With DFT (r2SCAN), we obtain for a (100)-oriented surface of Mg<sub>2</sub>AsN<sub>3</sub> (#36) (top layer Mg, then N, from the bulk band edges) a VBM depth below vacuum of 4.56 eV.
Calculations on Ti<sub>2</sub>LiN<sub>3</sub> (#70) with DFT (r2SCAN) yield a volume per atom of 9.3 Å3/atom.
Calculations on ordered Na<sub>0.5</sub>Li<sub>0.5</sub>BNH<sub>5</sub> (#2) with r2SCAN+rVV10 yield an E above hull of 35 meV/atom, an energy of cohesion of 3.46 eV/atom and a mass per unit volume of 1.13 g/cm³.
With DFT (r2SCAN), we obtain for Gd2Ir3Al9 (Cmcm) a V<sub>zz</sub> at the Gd nucleus of -2.64 ×10²¹ V/m², a η of the EFG at Gd of 0.58, a magnitude of e²qQ/h at the Gd site of 81.2 MHz and a highest zero-field quadrupole resonance frequency of the Gd nuclei of 42.8 MHz.
With DFT (r2SCAN), we obtain for Heusler GaNbRu<sub>2</sub> (#225) a ruthenium 4d density of states at the Fermi energy per eV per ruthenium atom of 0.028, a niobium 4d density of states at the Fermi energy per eV per niobium atom of 0.10, a gallium 4s density of states at the Fermi energy per eV per gallium atom of 0.00 and a gallium 4p density of states at the Fermi energy per eV per gallium atom of 0.007.
Calculations on SrPd4F12 (Im-3) with DFT (r2SCAN) (remark: With all its spins parallel, the crystal lies 60 meV per spin above this order in r2SCAN, which is far more than in the model. So its spins don't follow the model, and none of these values can be relied on) yield a Curie-Weiss temperature θ<sub>CW</sub> of -74 K.
With DFT (r2SCAN), we obtain for Sc<sub>5</sub>AgS<sub>8</sub> (#216) a Fröhlich coupling constant α for electrons of 1.20, a polaron binding energy for electrons of 54 meV, an electron polaron mass of 0.91 m₀, a dimensionless Fröhlich hole–phonon coupling constant of 1.84, a hole polaron binding energy of 84 meV and an effective longitudinal optical phonon frequency of 44 meV.
Calculations on a neutral calcium-site vacancy in ordered Ba<sub>0.5</sub>Ca<sub>0.5</sub>ZnGe (#164) (24-atom supercell, elemental reference states) with DFT-LDA (remark: doubtful: it includes the strain energy of another functional's geometry) yield a defect formation enthalpy ΔH<sub>f</sub> of 3.82 eV.